DFT results

According to r²SCAN+rVV10, Cl6PaSr (C2/m) has a μ_Pa of 0.92 μB.